Calculated properties

wurtz-kesterite Ag2ZnSiS4 by DFT-r2SCAN => volume of the unit cell 333.3 Å³, number of atoms in the cell 16, volume per atom 20.83 Å³
orthorhombic HfIrPt [Cmcm, No. 63] by DFT-r2SCAN => unit cell volume (12 atoms) 201.6 Å³, volume per atom 16.80 Å³
trigonal SrAlSiH [P3m1, No. 156] by DFT-r2SCAN => volume of the conventional unit cell 76.60 Å³, number of atoms in the cell 4, volume per atom 19.15 Å³
BaTaO3 [Pm-3m] by MACE-MPA-0 (machine-learned potential) => unit cell volume (5 atoms) 70.66 Å³
HoIrSi [Pnma] by DFT-r2SCAN => unit cell volume 211.3 Å³, number of formula units Z 4, volume per atom 17.61 Å³
Hf2TiSiO8 [I-4m2] by LAK => volume of the unit cell (24 atoms) 277.6 Å³, volume per atom 11.57 Å³
orthorhombic NbPtGe [Pnma, No. 62] by MACE-MPA-0 (machine-learned potential) => volume of the conventional unit cell (Z = 4) 192.2 Å³, volume per atom 16.02 Å³
CoSnPb [P4/mbm] by SevenNet-l3i5 (machine-learned potential) => conventional cell volume (12 atoms) 244.5 Å³
CdHg3Zn4Se8 [P3m1] by DFT-HSE06 => unit cell volume (16 atoms) 418.9 Å³, volume per atom 26.18 Å³
tetragonal CaAu2Sn2 [I4/mmm, No. 139] by PET-OMat-S (machine-learned potential) => cell volume 256.1 Å³, number of formula units Z 2, volume per atom 25.61 Å³
hexagonal Ba3SrNb2O9 [P6_3/mmc, No. 194] by CHGNet 0.3.0 (machine-learned potential) => conventional cell volume (Z = 2) 518.5 Å³
BaSrLa2I10 [C2] by DFT-PBEsol => cell volume V (28 atoms) 1060 Å³